Compound; Space group; Case; Method; Result
trigonal Li2PaBr6; P-31c; -; r²SCAN+rVV10; magnetic moment per atom 0.11 μ_B/atom
monoclinic Pa2I8Cl; C2/m; -; r²SCAN+rVV10; "electron DOS effective mass 2.6 m_0; N_c at 300 K 1.1e+20 per cm³; E(next same-spin CB) − E(lowest CB) 0.22 eV; separation between the spin-up and spin-down conduction band minima 0.58 eV; hole effective mass m_h* 18 m_0; hole DOS effective mass 9.3 m_0"
rhombohedral Sr2BiSbO6; R-3; -; BEEF-vdW; "harmonic average of the effective mass of holes over crystal directions 1.279 m_0; largest normal-mode wavenumber at the simulation cell's Brillouin-zone center 631.7 1/cm"
tetragonal Sr2Bi(101); I4/mmm; top layer half a layer of Sr, then Sr and Bi; r²SCAN+rVV10; WF 2.39 eV
tetragonal La3Ta2P2N4; I4/mmm; -; r²SCAN; "wavelength at the reflectance minimum 420 nm; R at the reflectance dip 37 %"
orthorhombic ordered Cd0.5Zn0.5Te0.5Se0.5; I212121; at 300 K; r²SCAN+rVV10; "median MFP of heat-carrying phonons 100 nm; median heat-carrier speed 1.9 km s⁻¹; median relaxation time τ of the heat carriers 55 ps"
hexagonal Ba3MgTiWO9; P63mc; -; MPB, on r²SCAN with the gap of HSE06; minimum pitch between two waveguides at 450 nm 729 nm
monoclinic Ba2BiCmO6; P21/c; at 300 K; r²SCAN; "median MFP of heat-carrying phonons 4.6 nm; median heat-carrier speed 1.8 km s⁻¹; median relaxation time τ of the heat carriers 2.7 ps"